Simulation summary

## monoclinic Li5 O6 Tc1 [C2/m, #12]
r2SCAN meta-GGA results
hull distance: 0.0 meV atom⁻¹
cohesion energy: 4.59 eV per atom
ρ: 3.75 g/cm^3